{"compound": "NiAg2O2", "space_group": "C2/m, monoclinic", "method": "r2SCAN", "unit-cell volume [Å³]": 119.3, "number of atoms in the cell": 10}
{"compound": "InGd3Si", "space_group": "Cmmm, orthorhombic", "method": "r2SCAN", "unit-cell volume (Z = 4) [Å³]": 540.2}
{"compound": "GaLiGe", "space_group": "P6_3mc, hexagonal", "method": "PBEsol", "unit-cell volume [Å³]": 101.5, "number of formula units Z": 2, "volume per atom [Å³]": 16.91}
{"compound": "WSSe", "space_group": "R3m, rhombohedral", "method": "PBE+D3(BJ)", "unit-cell volume (hexagonal axes) [Å³]": 167.2, "number of atoms in the cell": 9}